First-principles data

crystal & space group & method & remark & result \\
\hline
P$_{5}$Pd$_{3}$Ru & Pc & r2SCAN+rVV10 & - & unit cell volume (72 atoms) 1122 Å³ \\
HfInTi$_{2}$ & Pmmm & LDA & - & conventional cell volume (Z = 1) 72.05 Å³ \\
NbTa$_{3}$ & Fm$\bar{3}$m & r2SCAN & - & unit-cell volume 288.8 Å³; number of atoms in the cell 16 \\
Fe7Pd2 & P-3m1 & EAM (force field) & - & cell volume V 110.4 Å³; number of atoms in the cell 9 \\
Ba$_{4}$O$_{5}$Sr & I4/m & PET-MAD-S 1.6 (machine-learned potential) & - & unit cell volume 408.8 Å³; number of atoms in the cell 20 \\
BaMnS$_{2}$ & Pnma & r2SCAN & - & unit-cell volume (16 atoms) 406.7 Å³ \\
BrCl$_{3}$Na$_{2}$Sn & Imm2 & r2SCAN & - & cell volume 390.7 Å³; number of formula units Z 2; volume per atom 27.91 Å³ \\
GaNNb$_{3}$ & Cmcm & PET-OMat-S (machine-learned potential) & - & volume of the conventional unit cell (Z = 4) 298.1 Å³ \\
Ag$_{3}$BrI$_{2}$ & Imm2 & HSE06 & - & unit cell volume (Z = 2) 414.3 Å³; volume per atom 34.53 Å³ \\
Pb3Bi(PO4)3 & Cc & r2SCAN & - & volume of the conventional unit cell 1129 Å³; number of formula units Z 4 \\
C$_{5}$GeSi$_{4}$ & I$\bar{4}$ & PBE & - & volume of the conventional unit cell 216.4 Å³; number of formula units Z 2 \\
Sr4Li3Sn & Pmm2 & PET-OMat-S (machine-learned potential) & - & unit-cell volume 297.3 Å³; number of atoms in the cell 8; volume per atom 37.16 Å³ \\
Ge$_{2}$I$_{6}$Sr & C2/m & rev-vdW-DF2 & - & conventional cell volume (Z = 2) 708.4 Å³ \\
theta-Ni$_{2}$Si & - & LDA & - & unit-cell volume (6 atoms) 61.80 Å³ \\
Co$_{7}$Si$_{4}$Ti$_{4}$ & P$\bar{4}$3m & r2SCAN & - & volume of the unit cell (15 atoms) 181.1 Å³ \\
BFeNiP & Pm & LDA & - & cell volume 74.05 Å³; number of atoms in the cell 8 \\
CsO$_{8}$Te$_{3}$Y & R$\bar{3}$ & r2SCAN & - & unit-cell volume (hexagonal axes, Z = 6) 1357 Å³ \\
CoNi$_{5}$ & Cmmm & r2SCAN+rVV10 & - & unit cell volume (12 atoms) 125.3 Å³ \\
tetragonal PrFe$_2$GaP & I4mm & LDA & doubtful & unit cell volume (10 atoms) 151.5 Å³ \\
Ag5Al4 & I4/mmm & EAM (force field) & - & unit cell volume 301.3 Å³; number of formula units Z 2 \\
CHfNTa & R3m & PBE & - & cell volume (hexagonal axes) 138.4 Å³; number of atoms in the cell 12; volume per atom 11.54 Å³ \\
Hf$_{2}$N$_{5}$Ti$_{2}$V & C2/m & MACE-MPA-0 (machine-learned potential) & - & volume of the conventional unit cell 208.4 Å³; number of atoms in the cell 20 \\
CsCl-type HfPt & - & rSCAN & - & unit cell volume 36.20 Å³; number of atoms in the cell 2 \\
TiNb2 & P-3m1 & PBE & - & cell volume 53.65 Å³; number of atoms in the cell 3 \\